First-principles data

PtCu$_6$Au$_5$ in Immm by DFT (r2SCAN) -> real permittivity ε′ at 633 nm -11, ε″(633 nm) 12
YFe$_2$Ga$_2$B in P4/mmm by DFT (r2SCAN) -> real permittivity ε′ at 633 nm 3.0, ε″(633 nm) 14
LaCo2As2 in P4/nmm by DFT (r2SCAN) -> real permittivity ε′ at 633 nm 4.1, ε″(633 nm) 14
FeCo$_4$Zn$_2$ in Cmmm by DFT (r2SCAN) -> real permittivity ε′ at 633 nm -5.7, ε″(633 nm) 17
Ca$_5$In$_2$ in Ibam by DFT (r2SCAN) -> real permittivity ε′ at 633 nm -6.2, ε″(633 nm) 15
Ti$_2$Pt$_9$Al in P4/mmm by DFT (r2SCAN) -> real permittivity ε′ at 633 nm 19, ε″(633 nm) 39
YRuB$_2$ in Pnma by DFT (r2SCAN) -> real permittivity ε′ at 633 nm 7.0, ε″(633 nm) 23
Rb$_2$Sn$_2$BiP in P3m1 by r2SCAN+rVV10 -> real permittivity ε′ at 633 nm 15, ε″(633 nm) 5.2
Sc2SnP in R-3m by DFT (r2SCAN) -> real permittivity ε′ at 633 nm 1.0, ε″(633 nm) 11
La$_2$MgPd$_3$Ge$_4$ in P$\bar{4}$m2 by DFT (r2SCAN) -> real permittivity ε′ at 633 nm -0.25, ε″(633 nm) 14
LaMg$_2$N$_2$ in P$\bar{3}$m1 by DFT (r2SCAN) -> real permittivity ε′ at 633 nm 3.2, ε″(633 nm) 1.3
Sc$_4$NiZn$_2$Ga in R$\bar{3}$m by DFT (r2SCAN) -> real permittivity ε′ at 633 nm 3.8, ε″(633 nm) 16
Ca2CuZn6 in P-3m1 by DFT (r2SCAN) -> real permittivity ε′ at 633 nm -22, ε″(633 nm) 13
ZrCu in Pnma by DFT (r2SCAN) -> real permittivity ε′ at 633 nm -3.0, ε″(633 nm) 19
Y$_6$Ni$_2$Cu in Immm by DFT (r2SCAN) -> real permittivity ε′ at 633 nm -4.0, ε″(633 nm) 20
Ti8C3As2N3 in P-3m1 by DFT (r2SCAN) -> real permittivity ε′ at 633 nm -5.4, ε″(633 nm) 18
Fe3Co4Al in P4/mmm by DFT (r2SCAN) -> real permittivity ε′ at 633 nm 0.33, ε″(633 nm) 26
La$_2$YSi$_2$ in P4/mbm by DFT (r2SCAN) -> real permittivity ε′ at 633 nm 4.3, ε″(633 nm) 20
FeNi$_3$B$_2$ in Fmm2 by DFT (r2SCAN) -> real permittivity ε′ at 633 nm 1.1, ε″(633 nm) 22
Ba$_3$Pd$_3$Al in Cmcm by DFT (r2SCAN) -> real permittivity ε′ at 633 nm -2.3, ε″(633 nm) 11
YPt$_2$Ga$_2$ in P4/nmm by DFT (r2SCAN) -> real permittivity ε′ at 633 nm -6.0, ε″(633 nm) 13
YSb$_2$ in C2/m by r2SCAN+rVV10 -> real permittivity ε′ at 633 nm 2.8, ε″(633 nm) 12
Zr2Se in P4/nmm by DFT (r2SCAN) -> real permittivity ε′ at 633 nm 5.8, ε″(633 nm) 17
TiPdCd in P4/nmm by DFT (r2SCAN) -> real permittivity ε′ at 633 nm -13, ε″(633 nm) 28
CaMgAu$_2$Ga$_2$ in P$\bar{3}$m1 by DFT (r2SCAN) -> real permittivity ε′ at 633 nm -12, ε″(633 nm) 15
Nb$_{12}$PtAl$_3$ in Pmmm by DFT (r2SCAN) -> real permittivity ε′ at 633 nm -6.9, ε″(633 nm) 32
Zr$_2$GeSiTe$_2$ in P$\bar{4}$m2 by r2SCAN+rVV10 -> real permittivity ε′ at 633 nm 11, ε″(633 nm) 9.9
Ta$_3$W$_2$Ru in P4/mmm by DFT (r2SCAN) -> real permittivity ε′ at 633 nm 1.2, ε″(633 nm) 30
Au4GeP10 in R3m by DFT (r2SCAN) -> real permittivity ε′ at 633 nm 16, ε″(633 nm) 13
La$_2$CuN$_2$F$_2$ in I4/mmm by DFT (r2SCAN) -> real permittivity ε′ at 633 nm 2.0, ε″(633 nm) 1.5
Pd$_3$Te in Fm$\bar{3}$m by DFT (r2SCAN) -> real permittivity ε′ at 633 nm -0.08, ε″(633 nm) 19
Sc$_5$Zr$_3$ in Cmmm by DFT (r2SCAN) -> real permittivity ε′ at 633 nm -3.9, ε″(633 nm) 16